Formula, Space group, Functional, Result
ZrVSe3Te, "P3m1, no. 156", r2SCAN+rVV10, conventional cell volume 148.0 Å³; number of formula units Z 1
rocksalt NaF, -, PBE, conventional cell volume (Z = 4) 103.5 Å³; volume per atom 12.94 Å³
RbAgS3, "C2/c, no. 15", r2SCAN, conventional cell volume 544.5 Å³; number of formula units Z 4
CsTaB2O6, "Pmn21, no. 31", HSE06+D3, conventional cell volume (20 atoms) 286.2 Å³
W3Mo2, "Fmmm, no. 69", PBE, conventional cell volume 321.1 Å³; number of formula units Z 4
Ba2SrPbTe3S, "Pm, no. 6", r2SCAN, conventional cell volume 303.3 Å³; number of formula units Z 1; volume per atom 37.91 Å³
ScAs, "P63/mmc, no. 194", PBEsol, conventional cell volume (Z = 2) 82.00 Å³
Cs2MgMnF6, P4/mmm, SevenNet-0+D3(BJ) (machine-learned potential), conventional cell volume 158.7 Å³; number of atoms in the cell 10
GaAl4PSb4, "R3m, no. 160", r2SCAN, "conventional cell volume (hexagonal axes, 30 atoms) 823.2 Å³"
PbCdSn2S4, C2/m, MS-PBEl, conventional cell volume 396.9 Å³; number of atoms in the cell 16; volume per atom 24.80 Å³
AgMg2GaTe4, "I-42m, no. 121", r2SCAN+rVV10, conventional cell volume (16 atoms) 508.3 Å³; volume per atom 31.77 Å³
nickeline (NiAs), "P63/mmc, no. 194", PBEsol, conventional cell volume 55.58 Å³; number of atoms in the cell 4
LaAl2Ga2, "P-3m1, no. 164", PBE+D3(BJ), conventional cell volume (5 atoms) 112.0 Å³
Ga3LuO6, Cm, SevenNet-0 (machine-learned potential), conventional cell volume 252.1 Å³; number of formula units Z 2
α-cristobalite SiO2, "P41212, no. 92", PBEsol, conventional cell volume 179.3 Å³; number of formula units Z 4
ScPdCu2Ni2, Imm2, HSE06, conventional cell volume (12 atoms) 158.2 Å³
Ag8Sb, "I4/mmm, no. 139", PBEsol, conventional cell volume 314.7 Å³; number of atoms in the cell 18
Sn3O4, P21/c, HSEsol, conventional cell volume 223.0 Å³; number of formula units Z 2
Rb2PaBr2Cl4, I4/mmm, r2SCAN+rVV10, conventional cell volume 586.4 Å³; number of atoms in the cell 18
PdNi, "Pm-3m, no. 221", MEAM (force field), conventional cell volume (Z = 1) 26.16 Å³
V3GaN, "I4mm, no. 107", r2SCAN, conventional cell volume (10 atoms) 121.8 Å³
YPO4·2H2O, "C2/c, no. 15", r2SCAN+rVV10, conventional cell volume (Z = 4) 455.5 Å³
SrMgO2, "P4/nmm, no. 129", HSE06, conventional cell volume 109.5 Å³; number of formula units Z 2; volume per atom 13.68 Å³
scheelite-type PrAsO4, -, PBEsol, conventional cell volume 300.7 Å³; number of formula units Z 4; volume per atom 12.53 Å³